{"formula": "trigonal MoTiS2Se2", "sg": "P3m1", "xc": "rev-vdW-DF2", "cell volume (6 atoms) [Å³]": 117.1, "volume per atom [Å³]": 19.52}
{"formula": "tetragonal ScMo intermetallic", "sg": "P4/nmm", "xc": "r2SCAN+rVV10", "unit cell volume [Å³]": 77.36, "number of atoms in the cell": 4}
{"formula": "monoclinic ScSb3Se6", "sg": "P2_1/c", "xc": "r2SCAN+rVV10", "conventional cell volume (Z = 4) [Å³]": 1101, "volume per atom [Å³]": 27.52}
{"formula": "A7 Sb", "xc": "WC", "cell volume (hexagonal axes, 6 atoms) [Å³]": 178.8}